* monoclinic Fe2VSe3 (P2_1/c): DFT-HSE06 net magnetic moment 0.00 μB per atom
* monoclinic Mg4MnCd3S4Te4 (Cm), uniaxial strain ∥ [010]: +4.5%: DFT-PBEsol net magnetic moment 0.31 μB per atom
* cubic MgTiCoNi (F-43m): DFT-r2SCAN net magnetic moment 0.00 μB per atom
* G-phase Sc6Ni16Ge7: DFT-r2SCAN net magnetic moment 0.03 μB per atom
* cubic HfTaCo4 (F-43m): DFT-r2SCAN net magnetic moment 0.80 μB per atom
* monoclinic Hg3PuSe2Cl6 (C2/m): r2SCAN+rVV10 net magnetic moment 0.00 μB per atom
* PtMn (P4/mmm), +2.25% uniaxial strain along [100]: DFT-HSE06 net magnetic moment 0.00 μB per atom
* orthorhombic BeSiAs2 (Pna2_1): DFT-r2SCAN net magnetic moment 0.00 μB per atom
* hexagonal RbCr3F9 (P6/mmm): r2SCAN+U net magnetic moment 0.77 μB per atom
* tetragonal Tl3InSe4 (I-42m): r2SCAN+rVV10 net magnetic moment 0.00 μB per atom
* KNaGdNbO5 (P4/nmm): DFT-r2SCAN net magnetic moment 0.78 μB per atom
* monoclinic Mg2VAu8 (C2/m): DFT-r2SCAN net magnetic moment 0.00 μB per atom